Computed values

With r2SCAN+rVV10, we obtain for monoclinic C3H3N5O4 (space group P2_1/c) an electrons per atom (filled shells, C 2p) of 2.4, a band centre from the valence band top (filled shells, C 2p) of -4.86 eV, an electrons per atom (filled shells, H 1s) of 0.7, a band centre from the valence band top (filled shells, H 1s) of -5.64 eV, an electrons per atom (filled shells, O 2p) of 4.4 and a band centre from the valence band top (filled shells, O 2p) of -2.75 eV.